DFT results

Formula	Symmetry	Functional	Result
hexagonal close-packed Rb	-	PW91	density of states within about 0.2 eV of the Fermi energy 0.889 states/eV per atom
orthorhombic NbRe	Cmme, no. 67	vdW-DF	density of states within about 0.2 eV of the Fermi energy 0.869 states/eV per atom; ⟨v<sub>F</sub>⟩ 4.809 10⁵ m/s